First-principles data

r²SCAN+rVV10 run on Ba11Ca7B12N24 in C2/m finished: net moment = 0.00 μB per atom
r²SCAN+rVV10 run on Cs2PuSe2Cl2 in I4/mmm finished: net moment = 0.57 μB per atom
r2SCAN meta-GGA run on Sc3RhSi3 in Pnma finished: net moment = 0.03 μB per atom
r²SCAN+rVV10 run on BaZnOS in Cmcm finished: net moment = 0.00 μB per atom